Calculated properties

The (100) facet of rock-salt ZrN [Fm-3m] (slab: large) was studied in RPBE, where its hydrogen adsorption energy calculated with the RPBE functional equals -0.02 eV. Within RPBE, the (100) surface of Ti3TlC [Pm-3m] is found to have a hydrogen adsorption energy calculated with the RPBE functional of -0.67 eV.